First-principles data

r2SCAN+rVV10 predicts that AgScP2S6 (P-31c, trigonal) has a net moment of 0.00 μB/formula unit.
r2SCAN+rVV10 predicts that In4Se3S (Cm, monoclinic) has a net moment of 0.00 μB/formula unit.
r²SCAN gives MgNi2V2O8 (Cmce, orthorhombic) a net moment of 0.00 μB/formula unit.
rSCAN gives RuNbO4 (Cmmm, orthorhombic) a net moment of 1.07 μB/formula unit.